Computed values

[r²SCAN] Ni2LaSi3 (space group I4/mmm): electron occupation of the 5d subshell per lanthanum atom = 2.4, occupied La 5d band center relative to the Fermi level = -2.89 eV, electron occupation of the 4f subshell per lanthanum atom = 0.2, occupied La 4f band center relative to the Fermi level = -2.02 eV, electron occupation of the 3d subshell per nickel atom = 8.9, occupied Ni 3d band center relative to the Fermi level = -2.26 eV
[r²SCAN] Ta5Ge3 (space group I4/mcm), temperature: 600 K: third-order anharmonic force in classically sampled thermal configurations as a percent of the harmonic force = 17, percent of heat-carrying phonon scattering due to four-phonon processes = 11, percentage contribution of tunneling to thermal conductivity = 8
[r2SCAN+rVV10] ZrOTe (space group P4/nmm), atomically thin sheet, 2 layers thick: E_vac − E_VBM = 5.48 eV
[r2SCAN+rVV10 with HSE06 band edges] Ti4O5(101) on top of silicon(111) (remark: this method failed a lab check: a barrier's change between two metals on one substrate): Ec − EF at the interface = 0.368 eV, EF − Ev at the interface = 0.747 eV
[GW (G₀W₀@r2SCAN)] HfO2 (space group Pbcn), [001] axis strained uniaxially by +0.75%: calculated minimum vertical band gap = 6.809 eV [observed: unstrained HfO2 (phase not stated): smallest direct gap 5.9 eV]
[r²SCAN] LN-type SnZnO3, temperature: 600 K: third-order anharmonic force in classically sampled thermal configurations as a percent of the harmonic force = 21, percent of heat-carrying phonon scattering due to four-phonon processes = 23, percentage contribution of tunneling to thermal conductivity = 17
[r2SCAN+rVV10] La4SiSbSe2 (space group P2/m): incompressibility = 64 GPa
[r²SCAN] IrSnAuS3 (space group Cmcm): nearest-neighbour Ir–S distance = 2.35 Å, nearest-neighbour Au–S distance = 2.48 Å, nearest-neighbour Sn–S distance = 2.60 Å